DFT results

crystal	symmetry	method	ΔE(VB1–VB2) [eV]
yttrium silver indium sulfide (YAg2InS4)	Imma	r²SCAN	0.08
C5H10N2O5	C2/c	r2SCAN+rVV10	0.00
BeGeP2	I-42d	r²SCAN	0.00
CsZn4(BO3)(PO4)2	P2_1/m	r²SCAN	0.00